{"formula": "BaPtAs", "sg": "P6̄m2", "xc": "r2SCAN", "unit cell volume (3 atoms) [Å³]": 78.18}
{"formula": "Y₃LuSb₂Te₂", "sg": "Cm", "xc": "PBEsol", "unit cell volume (16 atoms) [Å³]": 448.4, "volume per atom [Å³]": 28.02}
{"formula": "BaMg₂AuAg", "sg": "I4mm", "xc": "r2SCAN+SOC", "unit cell volume (Z = 2) [Å³]": 257.2}
{"formula": "AgVO₃", "sg": "Pbcm", "xc": "PBE", "unit cell volume (20 atoms) [Å³]": 417.2, "volume per atom [Å³]": 20.86}
{"formula": "SrTa₂Ir₂", "sg": "I4/mmm", "xc": "r2SCAN", "unit cell volume [Å³]": 213.0, "number of formula units Z": 2}
{"formula": "AgAuTe₂", "sg": "P3̄m1", "xc": "r2SCAN+rVV10", "unit cell volume [Å³]": 98.16, "number of formula units Z": 1}
{"formula": "AlB₃O₆", "sg": "C2/m", "xc": "r2SCAN+rVV10", "unit cell volume (40 atoms) [Å³]": 434.0}
{"formula": "PtPdAuIn", "sg": "Pmm2", "xc": "PET-MAD-S 1.6 (machine-learned potential)", "unit cell volume [Å³]": 67.65, "number of atoms in the cell": 4}
{"formula": "K₃NaFeCl₆", "sg": "P2₁/m", "xc": "r2SCAN+U+rVV10", "unit cell volume [Å³]": 906.2, "number of atoms in the cell": 22}
{"formula": "ZrNbF6", "sg": "Fm-3m", "xc": "PBE", "unit cell volume [Å³]": 584.1, "number of atoms in the cell": 32}
{"formula": "Mg₃₁Ru₃₂PbP₃₂", "sg": "Cm", "xc": "r2SCAN", "unit cell volume (Z = 2) [Å³]": 2817, "volume per atom [Å³]": 14.67}
{"formula": "cubic HfO2", "sg": "Fm-3m", "xc": "SCAN", "unit cell volume [Å³]": 128.1, "number of atoms in the cell": 12, "volume per atom [Å³]": 10.67}
{"formula": "HfSiO₄", "sg": "F4̄3m", "xc": "PBE", "unit cell volume (Z = 4) [Å³]": 570.3, "volume per atom [Å³]": 23.76}
{"formula": "Mo2SnC", "sg": "P-6m2", "xc": "SCAN", "unit cell volume (Z = 1) [Å³]": 57.56}
{"formula": "beta-GaSe", "sg": "P6₃/mmc", "xc": "rVV10", "unit cell volume (Z = 4) [Å³]": 204.1}
{"formula": "TlCr₂Se₄", "sg": "P2/m", "xc": "r2SCAN+rVV10", "unit cell volume [Å³]": 173.4, "number of atoms in the cell": 7, "volume per atom [Å³]": 24.77}